NbNi2Si (Fm-3m); SevenNet-0 (machine-learned potential); lowest zone-center optical phonon frequency (negative if imaginary): 62.12 cm⁻¹
MgCd2S3 (P-3m1), -1.5% biaxial strain in the (0001) plane; GGA-PBEsol; lowest zone-center optical phonon frequency (negative if imaginary): 80.00 cm⁻¹; average lattice thermal conductivity at 300 K: 2.553 W/(m K); phonon thermal conductivity κ$_{ph}$ in the plane normal to c at 300 K: 2.637 W/(m K); phonon thermal conductivity along the c-axis at 300 K: 2.386 W/(m K); isotropic average of the lattice thermal conductivity tensor at 300 K in the absence of isotopic disorder: 2.564 W/(m K)
Bi$_2$SrO$_4$ (R$\bar{3}$m, #166), +4.5% uniaxial strain along [11-20], other dimensions held; rVV10; lowest zone-center optical phonon frequency (negative if imaginary): 41.69 cm⁻¹
ScGe$_2$SbS$_5$ (Cm, #8); GGA-PBEsol; lowest zone-center optical phonon frequency (negative if imaginary): -37.20 cm⁻¹
AgAuRb$_2$Te$_2$ (C2/m, #12); r²SCAN; lowest zone-center optical phonon frequency (negative if imaginary): 12.19 cm⁻¹; average electronic part of the relative permittivity: 4.577; isotropically averaged refractive index n(λ → ∞): 2.139
MgB2C2 (I4/mcm); PET-OMAD-S (machine-learned potential); lowest zone-center optical phonon frequency (negative if imaginary): -148.5 cm⁻¹
1T-palladium disulfide (P$\bar{3}$m1, #164), on the lattice of PdSe2; BEEF-vdW; lowest zone-center optical phonon frequency (negative if imaginary): 214.7 cm⁻¹
In$_2$ScYN$_4$ (I4/mmm, #139); PET-OMat-S+D3(BJ) (machine-learned potential); lowest zone-center optical phonon frequency (negative if imaginary): 75.10 cm⁻¹
Hf4CuN2S (P-6m2); PET-OMat-S (machine-learned potential); lowest zone-center optical phonon frequency (negative if imaginary): 57.29 cm⁻¹
V$_2$TiN (P4/nmm, #129); PET-OMAD-S (machine-learned potential); lowest zone-center optical phonon frequency (negative if imaginary): 114.1 cm⁻¹
CuGe$_2$P$_3$ (Imm2, #44); PET-MAD-S 1.6 (machine-learned potential); lowest zone-center optical phonon frequency (negative if imaginary): 93.11 cm⁻¹; average lattice thermal conductivity at 300 K: 25.87 W/(m K); isotropic average of the lattice thermal conductivity tensor at 300 K in the absence of isotopic disorder: 27.27 W/(m K); vs lab value: CuGe2P3 (phase not stated): thermal conductivity 3.76 W/(m K) (300 K)
WSnCaO$_6$ (P312, #149); GGA-PBEsol; lowest zone-center optical phonon frequency (negative if imaginary): 62.78 cm⁻¹; average electronic part of the relative permittivity: 4.478; isotropically averaged refractive index n(λ → ∞): 2.116; birefringence n$_∥$ − n$_⊥$ relative to the optic axis: -0.362
AlZn$_2$Pt (P6$_3$/mmc, #194); PET-OMat-S (machine-learned potential); lowest zone-center optical phonon frequency (negative if imaginary): 48.72 cm⁻¹
AlIrMo$_4$Nb$_2$ (Pm, #6); GGA-PBEsol; lowest zone-center optical phonon frequency (negative if imaginary): 100.8 cm⁻¹
Ga$_3$PAs$_2$ (I4/mmm, #139); GGA-PBEsol; lowest zone-center optical phonon frequency (negative if imaginary): 35.61 cm⁻¹
CoPtF6 (R-3), -0.8% biaxial strain in the (10-10) plane; HSE; lowest zone-center optical phonon frequency (negative if imaginary): 129.4 cm⁻¹
half-Heusler PtMgSb; PET-OMAD-S (machine-learned potential); lowest zone-center optical phonon frequency (negative if imaginary): 137.2 cm⁻¹
InRuSr$_2$O$_6$ (Fm$\bar{3}$m, #225); GGA-PBEsol (remark: not the ground state); lowest zone-center optical phonon frequency (negative if imaginary): -179.7 cm⁻¹
Ru$_5$CoTa$_2$ (I4/mmm, #139), at 1.5 GPa; GGA-PBEsol; lowest zone-center optical phonon frequency (negative if imaginary): 67.68 cm⁻¹
cadmium diarsenide (I4$_1$22, #98), +1.6% uniaxial strain along [001], other dimensions held; DFT-LDA; lowest zone-center optical phonon frequency (negative if imaginary): 49.95 cm⁻¹
alpha-germanium monoselenide, +0.5% uniaxial strain along [010]; DFT-LDA; lowest zone-center optical phonon frequency (negative if imaginary): 30.36 cm⁻¹
BaRbSbCl$_6$ (P312, #149); PET-OMAD-S+D3(BJ) (machine-learned potential) (remark: doubtful: it relaxed to a cell whose proportions differ from the given one's by over 8%); lowest zone-center optical phonon frequency (negative if imaginary): -34.74 cm⁻¹
ZnHgCd$_2$S$_4$ (R3m, #160), +2% uniaxial strain along [1-100]; GGA-PBEsol; lowest zone-center optical phonon frequency (negative if imaginary): 26.03 cm⁻¹
Ga$_2$Se$_2$Te (I4$_1$md, #109), -3% biaxial strain in the (110) plane; PET-MAD-S 1.6 (machine-learned potential); lowest zone-center optical phonon frequency (negative if imaginary): 47.27 cm⁻¹
ZnCd$_3$Se$_4$ (Amm2, #38); r²SCAN; lowest zone-center optical phonon frequency (negative if imaginary): 34.07 cm⁻¹
Cu$_2$YMg (Fm$\bar{3}$m, #225); HISS; lowest zone-center optical phonon frequency (negative if imaginary): 73.80 cm⁻¹
MgGeBi$_2$ (I$\bar{4}$2d, #122); GGA-PBEsol; lowest zone-center optical phonon frequency (negative if imaginary): 12.62 cm⁻¹
InTi$_2$Hf$_3$ (Cmmm, #65), at 1.5 GPa; PET-MAD-S 1.6 (machine-learned potential); lowest zone-center optical phonon frequency (negative if imaginary): 100.6 cm⁻¹
FePdRhGe (F-43m); r²SCAN; lowest zone-center optical phonon frequency (negative if imaginary): 73.66 cm⁻¹
cubic AlLiK$_2$H$_6$; r²SCAN+D3(BJ)-ATM; lowest zone-center optical phonon frequency (negative if imaginary): 159.7 cm⁻¹; average electronic part of the relative permittivity: 3.284; isotropically averaged refractive index n(λ → ∞): 1.812; birefringence n$_∥$ − n$_⊥$ relative to the optic axis: 0.000
CuYS$_2$ (P2/m, #10); PET-OMat-S (machine-learned potential); lowest zone-center optical phonon frequency (negative if imaginary): 84.24 cm⁻¹; average lattice thermal conductivity at 300 K: 2.349 W/(m K); isotropic average of the lattice thermal conductivity tensor at 300 K in the absence of isotopic disorder: 2.355 W/(m K)
L12 InPt$_3$, +0.8% biaxial strain in the (111) plane; HISS; lowest zone-center optical phonon frequency (negative if imaginary): 106.8 cm⁻¹